DFT results

compound  space group  method  remark  result
K3MoSe4  I-43m  HSEsol  another spin order may be lower  net magnetic moment 1.00 μB/formula unit
(COS)(CO2)7  R3  r²SCAN+rVV10  -  magnetic moment 0.00 μB/formula unit